Cu4SnGe (P-6m2) by r2SCAN => total magnetic moment per formula unit 0.00 μB
half-Heusler ScNiBi (F-43m) by r2SCAN => total spin moment per formula unit 0.00 μB
NaLiFe2Bi2 (P4mm) by MS2 (remark: another spin order may be lower) => total magnetic moment 4.11 μB/formula unit
Dy4HgS2 (Cmcm) by r2SCAN (remark: 4f moments left out) => total spin moment 0.00 μB per formula unit
CeTe2O6 (Pbcn) by r2SCAN => magnetic moment 0.00 μB per formula unit
Zr4ZnGa3 (Imm2) by r2SCAN => net magnetic moment 0.00 μB per formula unit
Bi2Te3 (R-3m) by PBEsol => net magnetic moment per formula unit 0.00 μB
GaSiO3 (P-31m) by HSE06 => total magnetic moment 0.00 μB/formula unit
Ta2WCo (Fm-3m) by LDA (remark: another spin order may be lower) => magnetic moment 0.75 μB/formula unit
Ca2Mn5Sn3 (I4/mmm) by r2SCAN (remark: the magnetic order is undecided) => net moment per formula unit 0.00 μB
Li2VAs2 (P-3m1) by r2SCAN (remark: the magnetic order is undecided) => net magnetic moment per formula unit 1.31 μB
CrMoNi6 (Pmm2) by PBE (remark: another spin order may be lower) => magnetic moment per formula unit 1.76 μB
Lu4FeI4 (Ibam) by r2SCAN+rVV10 => total magnetic moment per formula unit 0.00 μB
PbCu3Cr4O12 (R-3) by PBE+U (remark: another spin order may be lower) => magnetic moment per formula unit 5.0 μB
Fe3NiP10Se2 (P-1) by PBEsol => total spin moment 0.00 μB per formula unit
Cu2Br3Cl (Pm) by BEEF-vdW (remark: doubtful: it relaxed to a cell whose proportions differ from the given one's by over 8%; another spin order may be lower) => total spin moment per formula unit 0.90 μB
Ni2PtCo (P4/mmm) by optB88-vdW => magnetic moment per formula unit 3.59 μB
Co2Rh3Ir3 (Immm) by r2SCAN => net moment 4.74 μB/formula unit
AlSeCl (P21/m) by r2SCAN+rVV10 => magnetic moment 0.00 μB/formula unit
MnFeGaBi (Pmn21) by PBEsol (remark: another spin order may be lower) => net moment 4.70 μB/formula unit
PtGaGeSe6 (Cm) by r2SCAN+D4 => net moment 0.00 μB/formula unit
LaOBr (P4/nmm) by r2SCAN+rVV10 => total spin moment 0.00 μB per formula unit
Sr2Mn3As2O2 (I-4m2) by PBEsol+U (remark: another spin order may be lower) => net moment per formula unit 4.83 μB
V3CSb (Cmcm) by r2SCAN => total spin moment 0.00 μB per formula unit
Ti9Ni2Ru18B8 (P4/mbm) by r2SCAN => net magnetic moment 3.59 μB per formula unit
defect chalcopyrite ZnGa2S4 (I-4) by r2SCAN => net moment 0.00 μB per formula unit
CH3NH3SnBr3 (Pm) by r2SCAN+rVV10 => total magnetic moment per formula unit 0.00 μB
Ca3Al2O6 (R-3m) by r2SCAN+rVV10 => magnetic moment 0.00 μB per formula unit
SrPt2B (P6222) by r2SCAN => net moment per formula unit 0.00 μB
CuRu3 (Pm-3m) by LDA (remark: another spin order may be lower) => total spin moment per formula unit 0.90 μB
NbMoO2Br4 (C2/c) by r2SCAN+U+rVV10 => net magnetic moment per formula unit 0.00 μB
Sc2CoAl4Si2 (I4/mmm) by r2SCAN => net magnetic moment 0.00 μB/formula unit